First-principles data

Compound & Symmetry & Functional & Remark & Result \\
\hline
Cr5N12Ta5 & P321 & DFT (PBEsol) & - & cell volume V (Z = 1) 215.9 Å³ \\
Cd2HgSe4Zn & Pmm2 & DFT (PBEsol) & - & cell volume V (8 atoms) 213.7 Å³; volume per atom 26.72 Å³ \\
InLi2O4Rh & P-3m1 & DFT (PBE) & - & cell volume V (8 atoms) 104.4 Å³ \\
Cu2InO4Sc & C2/m & DFT (PBEsol) & - & cell volume V (16 atoms) 211.1 Å³ \\
Pd4Cu3Al2 & P-3m1 & r2SCAN meta-GGA & - & cell volume V (9 atoms) 120.3 Å³ \\
B2CLaRh2 & I4/mmm & DFT-LDA & - & cell volume V 149.6 Å³; number of formula units Z 2; volume per atom 12.46 Å³ \\
GeLaOPt & P4/nmm & r2SCAN meta-GGA & - & cell volume V (Z = 2) 151.3 Å³ \\
Ge2K3O7V & P6_3/mmc & PBE+U & - & cell volume V 411.1 Å³; number of formula units Z 2 \\
SrZr2N2I4 & P21/m & r²SCAN+rVV10 & - & cell volume V (Z = 2) 550.4 Å³; volume per atom 30.58 Å³ \\
RuRhAu2 & I-4m2 & HSE12s & - & cell volume V 122.0 Å³; number of atoms in the cell 8; volume per atom 15.25 Å³ \\
NaIn2GaCl4 & P2/m & DFT (PBEsol) & - & cell volume V 218.1 Å³; number of formula units Z 1; volume per atom 27.27 Å³ \\
O4SiZn2 & Fddd & r2SCAN meta-GGA & - & cell volume V (Z = 8) 761.6 Å³ \\
AlTe4V & P-6m2 & PBE+D3(BJ) & - & cell volume V 150.6 Å³; number of formula units Z 1 \\
NiSiTi & P6_3mc & r2SCAN meta-GGA & - & cell volume V (12 atoms) 166.2 Å³; volume per atom 13.85 Å³ \\
C7Eu2ReTm & Cmcm & PBE+U & - & cell volume V (Z = 4) 549.6 Å³ \\
Cu2In2Sb & P-3m1 & HSE06 hybrid DFT & - & cell volume V (5 atoms) 105.8 Å³ \\
InN6Sc4Y & C2/m & DFT (PBEsol) & - & cell volume V 287.1 Å³; number of atoms in the cell 24 \\
Pt8PI & P-4 & PET-OMat-S (machine-learned potential) & doubtful: it relaxed to a cell whose proportions differ from the given one's by over 8% & cell volume V 167.8 Å³; number of formula units Z 1; volume per atom 16.78 Å³ \\
PdTa3 & Cmcm & HSE06 hybrid DFT & - & cell volume V (16 atoms) 275.1 Å³ \\
orthorhombic GaLiS2 & - & RPBE & - & cell volume V (16 atoms) 342.7 Å³ \\
CuAl2-type NiZr2 & - & vdW-DF-cx & - & cell volume V (12 atoms) 213.8 Å³; volume per atom 17.81 Å³ \\
Pb6SSe5 & P2/m & SevenNet-l3i5 (machine-learned potential) & - & cell volume V (Z = 1) 354.9 Å³ \\
Rb2SiSb2 & Ibam & r²SCANh & - & cell volume V (Z = 4) 786.8 Å³ \\
Si6C5Ge & Cm & CHGNet 0.3.0 (machine-learned potential) & - & cell volume V 285.0 Å³; number of atoms in the cell 24 \\